cubic silver niobate was studied in r2SCANh, where its unit cell volume (5 atoms) equals 61.60 Å³.
hexagonal Ni6 Si4 Ta1 (P-6m2, no. 187) was studied in r2SCAN+rVV10, where its cell volume V (11 atoms) equals 127.9 Å³ and its volume per atom equals 11.62 Å³.
orthorhombic La1 Tl2 (Imma, no. 74) was studied in DFT (r2SCAN), where its cell volume V (12 atoms) equals 357.7 Å³ and its volume per atom equals 29.81 Å³.
Within DFT (r2SCAN), monoclinic ordered Cd0.5Zn0.5Se0.75Te0.25 (Pm, no. 6) is found to have a cell volume of 217.4 Å³ and a number of atoms in the cell of 8.
Within DFT (r2SCAN), monoclinic Ag3 F6 Zn1 (P21/c, no. 14) is found to have a unit-cell volume of 271.4 Å³ and a number of atoms in the cell of 20.
cubic Co16 Si7 Ta6 (Fm-3m, no. 225) was studied in DFT (r2SCAN), where its cell volume equals 1376 Å³ and its number of formula units Z equals 4.
tetragonal In1 Ru3 Ti2 (P4/mmm, no. 123) was studied in HISS+SOC, where its unit cell volume (6 atoms) equals 88.76 Å³.
triclinic Ge2 P3 Si1 (P-1, no. 2) was studied in SCAN+rVV10, where its cell volume V (Z = 2) equals 257.3 Å³ and its volume per atom equals 21.44 Å³.
Within DFT (PBEsol), trigonal Al2 In4 P1 Sb5 (P3m1, no. 156) is found to have a unit cell volume (12 atoms) of 373.8 Å³.
Within PET-OMAD-S (machine-learned potential), tetragonal Mo5 Nb4 Ti1 (P4/mmm, no. 123) is found to have a conventional cell volume (Z = 1) of 161.0 Å³.
AgInAl3 (I4mm) was studied in BEEF-vdW, where its conventional cell volume (Z = 2) equals 203.5 Å³.
Within r2SCAN+rVV10, monoclinic Ag2 Cu1 O6 Se2 (C2/m, no. 12) is found to have a cell volume (Z = 2) of 323.8 Å³.
rhombohedral Al1 Ge1 Se3 (R-3, no. 148) was studied in r2SCAN+rVV10, where its cell volume V (hexagonal axes) equals 694.5 Å³ and its number of atoms in the cell equals 30.
monoclinic Cs1 N3 O4 S2 (P21/c, no. 14) was studied in DFT (r2SCAN), where its cell volume equals 740.4 Å³ and its number of formula units Z equals 4.
RuNiGeSi (Pm) was studied in DFT (PBEsol), where its unit cell volume equals 106.2 Å³ and its number of atoms in the cell equals 8.
Within DFT (r2SCAN), orthorhombic As1 Fe1 Ti1 (Pnma, no. 62) is found to have a unit cell volume of 169.6 Å³, a number of formula units Z of 4 and a volume per atom of 14.13 Å³.
Within hybrid DFT (HSE06), BN (Amm2) is found to have a conventional cell volume of 94.92 Å³, a number of atoms in the cell of 12 and a volume per atom of 7.910 Å³.
Within revTPSS, D023 hafnium trialuminide is found to have a unit cell volume of 268.3 Å³, a number of atoms in the cell of 16 and a volume per atom of 16.77 Å³.
Within DFT (r2SCAN), tetragonal K1 La1 O6 Ti2 (I-42m, no. 121) is found to have a unit cell volume (Z = 2) of 238.1 Å³.
Within DFT (PBEsol), B1 hafnium nitride is found to have a unit-cell volume (Z = 4) of 91.54 Å³.
orthorhombic ordered Hg0.2Zn0.8S0.6Se0.4 (Imm2, no. 44) was studied in DFT (PBEsol), where its volume of the conventional unit cell equals 431.7 Å³ and its number of atoms in the cell equals 20.
monoclinic Ge1 La6 Te5 (C2/m, no. 12) was studied in DFT (r2SCAN), where its volume of the unit cell (Z = 2) equals 812.5 Å³ and its volume per atom equals 33.86 Å³.
galena (PbS) (Fm-3m) was studied in DFT (PBE), where its unit cell volume equals 216.0 Å³ and its number of atoms in the cell equals 8.
monoclinic Cl1 O2 Sb1 Sr1 (P21/m, no. 11) was studied in MACE-MPA-0 (machine-learned potential), where its unit-cell volume (Z = 2) equals 217.5 Å³.